{"formula": "Sr5ZnGa4", "sg": "P4/mmm", "xc": "r2SCAN", "Sr 4d partial density of states at the Fermi level per eV per Sr atom": 0.44, "Zn 3d partial density of states at the Fermi level per eV per Zn atom": 0.004, "Ga 4s partial density of states at the Fermi level per eV per Ga atom": 0.039, "Ga 4p partial density of states at the Fermi level per eV per Ga atom": 0.64}
{"formula": "KPaS2", "sg": "R-3m", "xc": "r2SCAN+rVV10", "Pa 6d partial density of states at the Fermi level per eV per Pa atom": 0.48, "Pa 5f partial density of states at the Fermi level per eV per Pa atom": 1.43, "S 3p partial density of states at the Fermi level per eV per S atom": 0.046}
{"formula": "Mg2Rh3Al5", "sg": "C2/c", "xc": "r2SCAN", "Rh 4d partial density of states at the Fermi level per eV per Rh atom": 0.46, "Al 3p partial density of states at the Fermi level per eV per Al atom": 0.31}
{"formula": "Fe3Rh4Al", "sg": "Pmmm", "xc": "r2SCAN", "Fe 3d partial density of states at the Fermi level per eV per Fe atom": 1.15, "Rh 4d partial density of states at the Fermi level per eV per Rh atom": 0.24, "Al 3p partial density of states at the Fermi level per eV per Al atom": 0.11}
{"formula": "Y2Cu2Ga3", "sg": "C2/m", "xc": "r2SCAN", "Y 4d partial density of states at the Fermi level per eV per Y atom": 0.63, "Cu 3d partial density of states at the Fermi level per eV per Cu atom": 0.10, "Ga 4s partial density of states at the Fermi level per eV per Ga atom": 0.024, "Ga 4p partial density of states at the Fermi level per eV per Ga atom": 0.32}
{"formula": "Y4SiSe3", "sg": "Cmmm", "xc": "r2SCAN", "Y 4d partial density of states at the Fermi level per eV per Y atom": 0.57, "Si 3p partial density of states at the Fermi level per eV per Si atom": 0.10, "Se 4p partial density of states at the Fermi level per eV per Se atom": 0.070}
{"formula": "CaLa2PdPt2Sn3", "sg": "Amm2", "xc": "r2SCAN", "Sn 5p partial density of states at the Fermi level per eV per Sn atom": 0.31}
{"formula": "Ag6AuGa", "sg": "P4/mmm", "xc": "r2SCAN", "Ag 4d partial density of states at the Fermi level per eV per Ag atom": 0.046, "Au 5d partial density of states at the Fermi level per eV per Au atom": 0.062, "Ga 4s partial density of states at the Fermi level per eV per Ga atom": 0.11, "Ga 4p partial density of states at the Fermi level per eV per Ga atom": 0.53}